{"formula": "monoclinic N4 Sc5 Zr1", "sg": "Cm, #8", "xc": "DFT-r2SCAN", "cell volume V [Å³]": 282.6, "number of atoms in the cell": 20, "volume per atom [Å³]": 14.13}
{"formula": "HfZr2CoNi2Al3", "sg": "Amm2", "xc": "DFT-HSE06", "unit cell volume [Å³]": 280.2, "number of atoms in the cell": 18}